compound & space group & method & result \\
\hline
Zr$_{3}$Ir$_{2}$Zn & Pmma & r²SCAN & volume-specific absorption cross-section σ$_{abs}$/V of a small sphere in H₂O (400–700 nm) 13 μm²/μm³; volume-specific absorption cross-section σ$_{abs}$/V of a small sphere in H₂O (700–1350 nm) 3.4 μm²/μm³ \\
Fe$_{13}$Ge$_{2}$ & C2/m & r²SCAN & atomic volume 11.9 A^3/atom \\